Task: estimate the GGA-PBEsol result for Ti3AuAl2 (P4/mmm, #123).
Answer: unit cell volume (6 atoms) 95.38 Å³ and volume per atom 15.90 Å³

Q: What does r²SCAN give for AuCoO2 (R-3m)?
A: The volume of the conventional unit cell (hexagonal axes) is 131.8 Å³ and the number of formula units Z is 3.

Q: What does GGA-PBEsol give for Al2InGaP4 (Pm, #6)?
A: The unit cell volume is 172.0 Å³ and the number of formula units Z is 1.

Q: What does r²SCAN give for InAs (Pa-3, #205)?
A: The unit cell volume is 417.7 Å³ and the number of formula units Z is 8.

Q: What does r²SCAN give for SiSn (P-6m2, #187)?
A: The unit cell volume is 108.5 Å³, the number of formula units Z is 2 and the volume per atom is 27.12 Å³.

Task: estimate the r²SCAN result for Zr4Te3Se (C2, #5).
Answer: cell volume V 373.3 Å³, number of formula units Z 2 and volume per atom 23.33 Å³

Task: estimate the r2SCAN+D3(BJ) result for C3H3IN2O3 (P21/m, #11).
Answer: unit cell volume (Z = 2) 310.3 Å³

Task: estimate the r²SCAN result for Ti4WSi3 (P-31m, #162).
Answer: unit cell volume (Z = 2) 242.4 Å³

Task: estimate the r²SCAN result for In2GaAlN4 (Pm).
Answer: unit cell volume (8 atoms) 105.7 Å³ and volume per atom 13.21 Å³

Q: What does r²SCAN give for MgFe3O6 (R3, #146)?
A: The cell volume (hexagonal axes) is 296.7 Å³ and the number of formula units Z is 3.

Q: What does LDA give for ordered Cd0.8Hg0.2Se0.2Te0.8 (I-4m2, #119)?
A: The unit cell volume (20 atoms) is 639.9 Å³ and the volume per atom is 32.00 Å³.

Q: What does HSE give for Cs2NaCoC6N6 (Fm-3m, #225)?
A: The volume of the unit cell is 1316 Å³ and the number of atoms in the cell is 64.